First-principles data

AgIn(SO4)2 in C2/m by a learned potential, harmonic, at constant volume, without any electrons' part, on a structure that the potential relaxed and DFT didn't -> MLIP harmonic C_V(298 K) 197 J/(mol K)
Nb4AuAl in Cmmm by r²SCAN -> energy above the hull (EAH) 16 meV atom⁻¹, cohesion energy 5.70 eV per atom, N(E_F) 0.77 per eV per atom, bare Sommerfeld coefficient 10.86 mJ/(mol K²), theoretical density 9.48 g/cc, ΔE_f with SOC -0.258 eV per atom